- Hf3V2O8 [P2/c]: r²SCAN magnetic moment 0.00 μB/atom
- WMo2Fe [Cmmm]: r²SCAN magnetic moment 0.00 μB/atom
- MnRh2Pb4 [P4/mmm, no. 123]: vdW-DF2 (remark: not the ground state) magnetic moment 0.00 μB/atom
- Ti2PtAl3 [P63/mmc, no. 194]: PBEsol+SOC (remark: doubtful) magnetic moment 0.04 μB/atom
- TlGaSe2 [I4/mcm, no. 140]: r²SCAN+rVV10 magnetic moment 0.00 μB/atom
- RbTl2NpF8 [I-4m2, no. 119]: r²SCAN+U magnetic moment 0.17 μB/atom
- BeGe2O5 [Pnnm, no. 58]: r²SCAN magnetic moment 0.00 μB/atom
- CoMoSeO6 [P21]: r²SCAN+U+rVV10 magnetic moment 0.00 μB/atom